Calculated properties

Compound	Case	Method	Remark	q_max (most positive stable charge) [e]	Lowest stable charge state q_min [e]
gallium nitride (GaN)	substitutional Fe impurity at the Ga site paired with a substitutional C impurity at the Ga site (Fe_Ga–C_Ga)	hybrid DFT (HSE06)	shallow levels aren't counted	2	0